Crystal & System & Functional & Remark & Result \\
\hline
Hf33.33O66.67 glass & hafnium-site lanthanum, mean over sites, Fermi level at the valence band's top, against double hcp La and hcp Hf & r2SCAN & the same calculation in HSE06 failed its lab check; a learned potential made the glass & defect formation energy E_f in the 0 charge state 2.88 eV; defect formation energy E_f in the -1 charge state 3.33 eV \\
In40O60 glass & interstitial lithium, mean over sites, Fermi level at the valence band's top, against bcc Li & r2SCAN & the same calculation in HSE06 failed its lab check; a learned potential made the glass & defect formation energy E_f in the +1 charge state -4.03 eV \\
BaO & neutral O vacancy, rock-salt, charge 0 & HSE06 & this method missed its lab check & formation energy E_f for μ = ½E(isolated O2) 6.09 eV \\
rock-salt KI & neutral vacant iodine site, q=0, unpaired electrons: 1 & HSE06 & this method missed its lab check & formation energy E_f for μ = ½E(isolated I2) 3.84 eV \\
amorphous In$_{0.1429}$Ga$_{0.1429}$Zn$_{0.1429}$O$_{0.5714}$ & O$_{\mathrm{i}}$, mean across sites, Fermi energy at the valence band edge, with molecular O$_{2}$ as the reference state & HSE06 & this method failed its lab check; a learned potential made the glass & defect formation energy E_f in the +1 charge state 0.11 eV; defect formation energy E_f in the 0 charge state 1.16 eV; defect formation energy E_f in the -1 charge state 3.23 eV; defect formation energy E_f in the -2 charge state 4.63 eV \\